Bi2 Ti6 Zn1 in P-62m by SOGGA11 → formation energy -0.28 eV atom⁻¹
NaAgTe in F-43m by PBEsol → formation energy -0.42 eV atom⁻¹